Computed values

According to PET-MAD-S 1.6 (machine-learned potential), ScAlN<sub>2</sub> (space group #156) has a cell volume V of 98.80 Å³ and a number of formula units Z of 2.

At the MACE-MPA-0 (machine-learned potential) level, rutile VO2 (space group P42/mnm) (remark: doubtful: it relaxed to a cell whose proportions differ from the given one's by over 8%) shows a cell volume V (6 atoms) of 62.04 Å³.

At the rev-vdW-DF2 level, Cd<sub>12</sub>Ge<sub>17</sub>B<sub>8</sub>O<sub>58</sub> (space group #81) shows a cell volume V (95 atoms) of 1071 Å³.

At the DFT (LDA) level, SnSb<sub>7</sub> (space group #148) shows a cell volume V (hexagonal axes, Z = 3) of 671.1 Å³.

At the SG4 level, Ca3Zn11 (space group Immm) shows a cell volume V (Z = 2) of 498.1 Å³ and a volume per atom of 17.79 Å³.

At the DFT (r2SCAN) level, K<sub>2</sub>Te<sub>3</sub>O<sub>7</sub> (space group #2) shows a cell volume V of 456.7 Å³, a number of formula units Z of 2 and a volume per atom of 19.03 Å³.

At the DFT (r2SCAN) level, MgZr2ScRu2 (space group I4mm) shows a cell volume V of 451.5 Å³ and a number of atoms in the cell of 24.

At the DFT (r2SCAN) level, Pb6ZrO8 (space group P21/c) shows a cell volume V of 610.2 Å³ and a number of formula units Z of 2.

At the r2SCAN+rVV10 level, Ca2CdSe3 (space group P3m1) shows a cell volume V (Z = 1) of 195.5 Å³.

At the HISS level, HfFe<sub>2</sub>Pd<sub>9</sub> (space group #164) (remark: not the ground state) shows a cell volume V of 179.5 Å³, a number of atoms in the cell of 12 and a volume per atom of 14.96 Å³.

According to DFT (r2SCAN), ScPd<sub>2</sub>CuAu<sub>6</sub> (space group #65) has a cell volume V of 331.0 Å³, a number of formula units Z of 2 and a volume per atom of 16.55 Å³.

At the r2SCAN+SOC level, CdAg (space group #141) shows a cell volume V (Z = 4) of 149.5 Å³ and a volume per atom of 18.69 Å³.

At the DFT-PBE level, TiWIr<sub>3</sub>Ni<sub>3</sub> (space group #25) shows a cell volume V (Z = 1) of 107.1 Å³ and a volume per atom of 13.39 Å³.

At the r2SCAN+rVV10 level, ordered Hf<sub>0.5</sub>Ti<sub>0.5</sub>S<sub>2</sub> (space group #164) shows a cell volume V of 125.0 Å³ and a number of atoms in the cell of 6.

At the DFT-PBE level, TiNb<sub>2</sub>TaO<sub>8</sub> (space group #6) shows a cell volume V (Z = 1) of 140.9 Å³ and a volume per atom of 11.74 Å³.

According to rVV10, SnO (space group #31) has a cell volume V of 78.38 Å³ and a number of atoms in the cell of 4.

According to DFT (LDA), β-ReO<sub>2</sub> has a cell volume V of 121.1 Å³, a number of atoms in the cell of 12 and a volume per atom of 10.09 Å³.

According to HISS, CrAl4 (space group Im-3m) has a cell volume V (Z = 2) of 176.1 Å³.

At the r2SCAN+rVV10 level, Ti<sub>2</sub>O<sub>3</sub>(SO<sub>4</sub>) (space group #72) shows a cell volume V of 471.6 Å³, a number of formula units Z of 4 and a volume per atom of 11.79 Å³.

At the PET-OMat-S (machine-learned potential) level, Cu<sub>2</sub>ZnO<sub>4</sub> (space group #88) shows a cell volume V (28 atoms) of 282.4 Å³.

According to DFT-PBEsol, BaSn<sub>2</sub>O<sub>3</sub> (space group #15) has a cell volume V (24 atoms) of 486.9 Å³ and a volume per atom of 20.29 Å³.

At the DFT (r2SCAN) level, Sc5Hf3 (space group Amm2) shows a cell volume V (16 atoms) of 377.0 Å³.

At the MACE-MPA-0 (machine-learned potential) level, Cd<sub>4</sub>Bi<sub>6</sub>O<sub>13</sub> (space group #38) shows a cell volume V (Z = 2) of 756.0 Å³.

At the DFT (r2SCAN) level, YCuGa3 (space group I-4m2) shows a cell volume V of 175.2 Å³ and a number of formula units Z of 2.